orthorhombic WGe5C6 in C222, No. 21 by DFT (PBEsol) => cell volume V 295.6 Å³, number of formula units Z 2
trigonal InGaF6 in P-31c, No. 163 by r2SCAN meta-GGA => conventional cell volume 201.4 Å³, number of formula units Z 2
monoclinic WReS2Te2 in Pm, No. 6 by PBE+D3(BJ) => cell volume 261.5 Å³, number of atoms in the cell 12
triclinic C13H14N6O2 in P-1, No. 2 by r2SCAN+rVV10 => volume of the conventional unit cell (70 atoms) 633.5 Å³